According to r2SCAN+rVV10, amorphous Nb₂₃.₈La₆.₇O₆₉.₅ (remark: a learned potential made the glass) has a vibrational contribution to the entropy at room temperature of 2.47 k_B per atom and a zero point energy E_ZP of 68.6 meV per atom.
At the r2SCAN+rVV10 level, amorphous Si52Na20P16B12 oxide (remark: a learned potential made the glass) shows a vibrational contribution to the entropy at room temperature of 1.88 k_B per atom and a zero point energy E_ZP of 101 meV per atom.